Simulation summary

Task: estimate the DFT (r2SCAN) result for cubic PdPtTa$_{6}$ (space group #200).
Answer: unit cell volume 138.1 Å³ and number of atoms in the cell 8

Q: What does DFT (r2SCAN) give for orthorhombic BaInO (space group #47)?
A: The volume of the conventional unit cell is 1052 Å³ and the number of atoms in the cell is 45.

Q: What does DFT (r2SCAN) give for orthorhombic CuGa (space group #62)?
A: The volume of the conventional unit cell (8 atoms) is 112.2 Å³.

Task: estimate the r2SCAN+rVV10 result for hexagonal HHoI$_{2}$ (space group #194).
Answer: cell volume 208.5 Å³ and number of formula units Z 2

Task: estimate the DFT (r2SCAN) result for cubic Fe$_{4}$N$_{3}$ (space group #215).
Answer: conventional cell volume 75.88 Å³, number of formula units Z 1 and volume per atom 10.84 Å³

Q: What does MACE-MPA-0 (machine-learned potential) give for ScNbO4 (space group Cmmm)?
A: The cell volume is 147.7 Å³ and the number of formula units Z is 2.

Task: estimate the HSEsol result for monoclinic NaO$_{3}$PbRb (space group #15).
Answer: volume of the conventional unit cell (24 atoms) 402.7 Å³

Task: estimate the DFT (r2SCAN) result for rocksalt HgTe (space group #225).
Answer: volume of the conventional unit cell 225.7 Å³ and number of atoms in the cell 8

Q: What does BLYP give for cubic InP (space group #216)?
A: The volume of the conventional unit cell (8 atoms) is 227.6 Å³ and the volume per atom is 28.46 Å³.

Task: estimate the PET-OMAD-S (machine-learned potential) result for rhombohedral Cd$_{2}$Mg$_{2}$S$_{3}$Se (space group #160).
Answer: unit cell volume (hexagonal axes) 587.6 Å³ and number of atoms in the cell 24

Q: What does PET-OMat-S (machine-learned potential) give for tetragonal As$_{4}$MgSn$_{2}$Zn (space group #82)?
A: The conventional cell volume (16 atoms) is 439.6 Å³ and the volume per atom is 27.48 Å³.

Task: estimate the DFT (PBEsol) result for NaCl-type INa.
Answer: volume of the conventional unit cell 263.1 Å³ and number of atoms in the cell 8

Q: What does PET-OMAD-S (machine-learned potential) give for triclinic NbO$_{5}$V (space group #2)?
A: The conventional cell volume is 180.3 Å³ and the number of atoms in the cell is 14.

Q: What does SevenNet-l3i5 (machine-learned potential) give for hexagonal GaN (space group #194)?
A: The cell volume V is 45.33 Å³ and the number of formula units Z is 2.

Task: estimate the DFT-LDA result for trigonal AlGaSb$_{2}$ (space group #156).
Answer: conventional cell volume 112.3 Å³, number of formula units Z 1 and volume per atom 28.08 Å³

Q: What does PET-OMAD-S (machine-learned potential) give for hexagonal BeCsP (space group #194)?
A: The volume of the unit cell is 139.9 Å³ and the number of atoms in the cell is 6.

Task: estimate the r2SCAN+rVV10 result for 4H-AsIn.
Answer: unit cell volume 225.0 Å³ and number of formula units Z 4

Task: estimate the DFT (PBEsol) result for tetragonal Ga$_{3}$Nb$_{4}$V (space group #140).
Answer: volume of the conventional unit cell (Z = 4) 507.0 Å³

Q: What does DFT (r2SCAN) give for cubic Br$_{4}$K$_{3}$Li (space group #221)?
A: The conventional cell volume is 265.3 Å³, the number of formula units Z is 1 and the volume per atom is 33.17 Å³.

Task: estimate the DFT (PBE) result for rhombohedral HfN$_{2}$Nb (space group #166).
Answer: unit-cell volume (hexagonal axes, 12 atoms) 134.9 Å³

Q: What does DFT (PBEsol) give for orthorhombic Ga$_{5}$Hf$_{2}$Zn (space group #65)?
A: The volume of the conventional unit cell is 264.1 Å³, the number of formula units Z is 2 and the volume per atom is 16.51 Å³.

Task: estimate the DFT (PBEsol) result for trigonal AlGa$_{2}$N$_{3}$ (space group #156).
Answer: unit-cell volume 66.56 Å³, number of atoms in the cell 6 and volume per atom 11.09 Å³

Task: estimate the DFT-LDA result for tetragonal CNTaZr (space group #123).
Answer: volume of the unit cell (4 atoms) 44.39 Å³

Q: What does PET-OMat-S (machine-learned potential) give for monoclinic Co$_{8}$Ni$_{3}$ (space group #12)?
A: The unit cell volume is 238.1 Å³ and the number of atoms in the cell is 22.